Computed values

At the PBEsol+DMFT level, Sc$_7$Ni$_2$Te$_2$ [Imm2] (+1.5% uniaxial strain along [100]) shows an electronic heat capacity coefficient γ of 25.63 mJ/(mol K²).

At the PBEsol+DMFT level, Na$_2$NiZnO$_4$ [P2/m] (-2.4% uniaxial strain along [100]) shows an electronic heat capacity coefficient γ of 17.424 mJ/(mol K²).

At the PBEsol+DMFT level, Co2Pt4AuCu [P4mm] (-1.5% biaxial strain in the (110) plane) shows an electronic heat capacity coefficient γ of 106.88 mJ/(mol K²).

At the PBEsol+DMFT level, CoMn [P3m1] (-1.2% biaxial strain in the (10-10) plane) shows an electronic heat capacity coefficient γ of 13.046 mJ/(mol K²).